Calculated properties

1. beta-Si3N4: r²SCAN net magnetic moment per formula unit 0.00 μB
2. tetragonal Y2CrAgC (P4/mmm): r²SCAN magnetic moment per formula unit 2.5 μB